Computed values

Nd2W2O7(TeO3)2 [P-1]; r²SCAN; volume of the unit cell (Z = 2): 530.9 Å³